Simulation summary

Within r²SCAN, Al5 Au1 Mo1 Ta1 (space group Pmm2) (under biaxial strain of +1% in the (100) plane, other dimensions fixed) is found to have a density of states N(E) averaged over approximately E_F ± 0.2 eV of 0.280 states/eV per atom, a strain energy of 3.215 meV per atom and an average in-plane stress (σ_xx + σ_yy)/2 (tensile > 0) of 3.256 GPa.

Within r²SCAN, HfFe5 (space group F-43m) is found to have a density of states N(E) averaged over approximately E_F ± 0.2 eV of 0.366 states/eV per atom, a spin polarization near E_F of -26.86 % and a largest on-site spin moment of 3.037 Bohr magnetons.

ZrSnSe3Te (space group P3m1) (on the lattice of ZrPtSe3Te) was studied in r²SCAN, where its density of states N(E) averaged over approximately E_F ± 0.2 eV equals 0.187 states/eV per atom.

Within GGA-PBEsol, V5Cu (space group Cmmm) is found to have a density of states N(E) averaged over approximately E_F ± 0.2 eV of 1.034 states/eV per atom, a Hill-averaged shear modulus G_H of 57.02 GPa, a polycrystalline Young's modulus (Hill) of 155.7 GPa, a VRH Poisson's ratio of 0.365, a polycrystalline longitudinal elastic wave velocity v_l of 6.235 km s⁻¹ and a polycrystalline transverse sound velocity of 2.871 km s⁻¹.

Cu2 Ta1 (space group P6/mmm) was studied in GGA-PBEsol, where its density of states N(E) averaged over approximately E_F ± 0.2 eV equals 0.338 states/eV per atom, its avg. Fermi velocity v_F equals 5.274 10⁵ m/s, its Hill-averaged shear modulus G_H equals 89.58 GPa, its polycrystalline Young's modulus (Hill) equals 233.1 GPa, its single-crystal elastic constant C11 equals 348.8 GPa and its single-crystal elastic constant C12 equals 122.9 GPa.

Pb2 Pd1 Pt2 (space group R-3m) was studied in MS1, where its density of states N(E) averaged over approximately E_F ± 0.2 eV equals 0.608 states/eV per atom.

Within BEEF-vdW, Ga3 Ni2 Pt1 (space group P4/mmm) is found to have a density of states N(E) averaged over approximately E_F ± 0.2 eV of 0.467 states/eV per atom.

Within WC, Ag2 Te3 (space group Fdd2) is found to have a density of states N(E) averaged over approximately E_F ± 0.2 eV of 0.123 states/eV per atom.

Within r²SCAN, the (110) surface plane of Mo2 Nb1 V1 (space group Fm-3m) (8.8 Å thin film) is found to have a density of states N(E) averaged over approximately E_F ± 0.2 eV of 0.918 states/eV per atom.

Within r²SCAN, Co1 Pd2 Pt1 Si5 (space group P3m1) is found to have a density of states N(E) averaged over approximately E_F ± 0.2 eV of 0.350 states/eV per atom.

Within LDA (VWN), Ge2 Nb1 Si2 Ti1 (space group F222) is found to have a density of states N(E) averaged over approximately E_F ± 0.2 eV of 0.294 states/eV per atom.

Within r²SCAN, ε-Ti2N (space group P42/mnm) (uniaxially strained by -4.5% along [001]) is found to have a density of states N(E) averaged over approximately E_F ± 0.2 eV of 0.443 states/eV per atom, a strain energy of 36.37 meV per atom and an applied uniaxial stress (σ > 0 for tension) of -21.65 GPa.

Ba1 Ir1 K2 O5 (space group Immm) (under 6 GPa) was studied in BLYP, where its density of states N(E) averaged over approximately E_F ± 0.2 eV equals 0.637 states/eV per atom.

Li1 Ni1 Rh1 Ta1 (space group I-4m2) was studied in GGA-PBEsol, where its density of states N(E) averaged over approximately E_F ± 0.2 eV equals 0.448 states/eV per atom, its avg. Fermi velocity v_F equals 4.482 10⁵ m/s, its Hill-averaged shear modulus G_H equals 53.68 GPa, its polycrystalline Young's modulus (Hill) equals 146.7 GPa, its single-crystal elastic constant C11 equals 206.6 GPa and its single-crystal elastic constant C12 equals 153.4 GPa.

SrPd2InSi (space group P4/nmm) was studied in OFR2, where its density of states N(E) averaged over approximately E_F ± 0.2 eV equals 0.568 states/eV per atom.

Within WC, Ge1 Ni1 Sc1 (space group P-62m) is found to have a density of states N(E) averaged over approximately E_F ± 0.2 eV of 0.597 states/eV per atom.